| compound | space group | theory | volume of the unit cell (Z = 2) [Å³] | volume per atom [Å³] |
|---|---|---|---|---|
| Cu2CdSnTe4 | I-42m | PET-OMAD-S (machine-learned potential) | 473.4 | 29.59 |